Computed values

Calculations on a C-on-O substitution ($\mathrm{C_{O}}$) in Ta$_{6}$O$_{13}$(TeO$_{3}$)$_{2}$ [No. 176] (Wyckoff 12i, x = 0.06, y = 0.63, z = 0.56, growth conditions giving the defect its lowest formation energy) with r2SCAN+rVV10 with HSE06 band edges (remark: further charges may be stable) yield a formation energy with Fermi level at valence band top (charge +1) of 4.39 eV, a formation energy with Fermi level at valence band top (charge 0) of 6.39 eV and a formation energy with Fermi level at valence band top (charge -1) of 8.38 eV.

Calculations on Mn$_{2}$TiO$_{6}$ [No. 162] (T = 600 K) with r2SCAN+U yield a lattice thermal conductivity (a) of 7.6 W/(m K), a lattice thermal conductivity (b) of 7.6 W/(m K) and a lattice thermal conductivity (c) of 6.5 W/(m K).

With r²SCAN, we obtain for the (011) YSc$_{5}$In$_{6}$ surface [No. 71] (a half layer of Y termination above In) an outer atoms move out from slab middle (Y) of 0.00 Å.

Calculations on C$_{30}$H$_{30}$Er$_{2}$N$_{2}$O$_{16}$ [No. 2] with r2SCAN+rVV10 yield a field gradient Vzz (N) of -7.22 ×10²¹ V/m², a field gradient's asymmetry (N) of 0.13, a quadrupole coupling size (N) of 3.57 MHz and a highest NQR line (N) of 2.79 MHz.

When CrVO4 (CrVO4 type, Cmcm) is measured, the Néel temperature is 50 K (approximate). With r2SCAN+U, we obtain for CrVO$_{4}$ [No. 74] a Neel temperature of 28 K, a mean field temperature of 38 K, a Curie Weiss temperature of -1.6 K, a magnon bandwidth of 11 meV, a fastest magnon speed of 2.1 km/s and a slowest magnon speed of 1.3 km/s.

Calculations on CaPd3Si2 [Imma] with r²SCAN yield a plasma frequency of 3.54 eV, a rms Fermi velocity of 4.79 ×10⁵ m/s, a resistivity times mean free path of 20.1 ×10⁻¹⁶ Ω m², a lowest plasma frequency of 3.27 eV, a highest plasma frequency of 3.98 eV and a resistivity times mean free path along best axis of 16.5 ×10⁻¹⁶ Ω m².

With r²SCAN, we obtain for Ca$_{2}$Ni$_{3}$N$_{2}$ [No. 64] a nearest neighbours (Ni–N) of 1.78 Å and a nearest neighbours (Ca–N) of 2.44 Å.

With r²SCAN, we obtain for Sc2Ti2Sn2N [I4/mmm] an energy of formation of -1.05 eV/atom.

Calculations on V$_{4}$Mo$_{3}$ [No. 166] with r²SCAN (remark: metallic, and in good metals electrons carry most of the heat) yield an electronic thermal conductivity by Wiedemann Franz at 300 K of 53 W/(m K), a bulk over shear modulus of 4.27, a longitudinal sound speed of 6.03 km/s, a transverse sound speed of 2.55 km/s, a mean sound speed of 2.88 km/s, a Debye temperature of 355 K and a minimum lattice thermal conductivity of 1.1 W/(m K).

Calculations on Sr$_{8}$RuRh$_{3}$ [No. 221] with MACE-MPA-0 (machine-learned potential) yield a lowest optical phonon at the zone centre (negative if imaginary) of 11.91 cm⁻¹.

With LDA, we obtain for MgRh$_{5}$ [No. 155] (under an applied pressure of 12 GPa) a volume of 13.0 Å³/atom.

With r²SCAN, we obtain for Ca$_{2}$YBiO$_{6}$ [No. 146] an elastic constant (C15) of -5.9 GPa.

With PBEsol, we obtain for ordered Hf$_{0.5}$Zr$_{0.5}$O$_{2}$ [No. 115] (under an applied pressure of 10 GPa) (remark: without LO-TO splitting) a top optical phonon of 696 cm-1.

Calculations on VRhAl$_{5}$ [No. 123] with r²SCAN yield a volume of 15.7 Å³/atom.

Calculations on FeCoNi$_{2}$ [No. 123] with HSE06 yield a net moment of 1.60 μB/atom.

As measured, SnTe (Fm-3m) has a formation enthalpy of -14.5 kcal/mol, or -0.314 eV/atom (298 K). Calculations on cubic SnTe with HSEsol yield an energy of formation of -0.28 eV/atom.

Calculations on Ni2Zn11 [I-43m] with r²SCAN yield a bulk modulus of 118 GPa.

When undoped AsSBr (phase not stated) is measured, the optical gap is 2.67 eV (absorption edge). With rVV10, we obtain for a Ge-on-As substitution ($\mathrm{Ge_{As}}$) in AsSBr [No. 11] (sublattice concentration 1/8) a computed widest gap near the Fermi level of 0.937 eV and a computed gap between filled and empty levels of 0.000 eV.

Calculations on a K-on-Ba substitution ($\mathrm{K_{Ba}}$) in BaSe [No. 194] with r2SCAN, against HSE06's band edges yield a defect's acceptor level, above the valence-band top of 0.31 eV, a defect's deepest level, from the nearer band edge of 0.31 eV, a peak energy of the acceptor's emission of 2.26 eV and a defect's classical barrier to capture of 2.77 eV.

Calculations on Sb$_{5}$B$_{22}$N$_{22}$H$_{2}$Br$_{7}$F$_{2}$ [No. 1] with r2SCAN+rVV10 yield a density of 3.37 g/cm³, an energy above competing phases of 31 meV/atom and a cohesive energy of 5.82 eV/atom.

Calculations on AgHg$_{2}$I [No. 160] with r2SCAN+rVV10 yield an energy of formation of -0.03 eV/atom.

With HSE06, we obtain for RbMnNpO$_{6}$ [No. 149] a computed band gap of 2.89 eV.

With r2SCAN+rVV10, we obtain for Ge$_{3}$Te$_{2}$Se$_{6}$ [No. 66] a least plasma energy over polarisations of 0.01 eV, a ratio of the second-greatest to the greatest of the three principal plasma energies of 0.79, a share of sunlight that a flat surface absorbs of 67 %, a transmittance of daylight through a film 200 nm thick of 5 %, a plasmonic quality −ε1/ε2 at 555 nm of 0.00 and a reflectance at 555 nm of 20 %.

Calculations on titanite-type CaAlSiO$_{4}$F (T = 300 K) with r²SCAN yield a frequency below which heat is carried (50%) of 99 cm-1 and a frequency below which heat is carried (90%) of 386 cm-1.

Calculations on Fe6CoNi5 [P2/m] (at 9 GPa) with PBEsol yield a net moment of 1.58 μB/atom.

Calculations on the 99Ru Mössbauer spectrum of YbRu3B2 [P6/mmm] with r²SCAN yield an isomer shift against Ru metal (Ru) of -0.16 mm/s, a quadrupole coupling (Ru) of 0.53 mm/s, a field gradient Vzz (Ru) of 6.79 ×10²¹ V/m² and a field gradient's asymmetry (Ru) of 0.93.

With r²SCAN, we obtain for CaLaMgTaO6 [Pc] an elastic constant (C46) of 2.6 GPa.

Calculations on KPbTa2O6 [Fm-3m] (uniaxial [110] strain of +2%) with WC yield a density of states within about 0.2 eV of the Fermi level of 0.241 states/eV per atom.

Calculations on Ca$_{5}$AuZn$_{2}$ [No. 140] with r²SCAN yield a states at Fermi level with spin-orbit coupling of 0.80 per eV per atom.

Calculations on Mn$_{3}$Nb(PO$_{4}$)$_{4}$ [No. 1] with r2SCAN+U yield a bulk over shear modulus of 1.25, a longitudinal sound speed of 5.05 km/s, a transverse sound speed of 3.14 km/s, a mean sound speed of 3.46 km/s, a Debye temperature of 446 K and a minimum lattice thermal conductivity of 1.2 W/(m K).

With r2SCAN with spin–orbit coupling, we obtain for conduction-band electrons in Zr$_{2}$InC MAX phase [No. 194] (remark: The undoped crystal's own electrons and holes change the coefficient by 10 μV/K or more up to 10²¹ per cm³ at 300 K, up to 10²¹ at 600 K and up to 10²¹ at 900 K, and the second set's often at heavier doping and lower temperature too. Those values, of which some even have their sign reversed, hang on the overlap, and on giving electrons and holes the same relaxation time. r2SCAN can close a real gap. HSE06 gives these bands no gap) a Seebeck coefficient at 300 K (doping 1e+18 per cm³) of 3 μV/K, a Seebeck coefficient at 300 K (doping 1e+19 per cm³) of 3 μV/K, a Seebeck coefficient at 300 K (doping 1e+20 per cm³) of 3 μV/K and a Seebeck coefficient at 300 K (doping 1e+21 per cm³) of 3 μV/K.

With r2SCAN+rVV10, we obtain for the cubic LiF (100)/rhombohedral La$_{4}$Ti$_{3}$O$_{12}$ (10$\bar{1}$4) interface a work of separation of 0.557 J/m², a shortest distance across of 1.88 Å and an interface dipole of 0.0868 eV.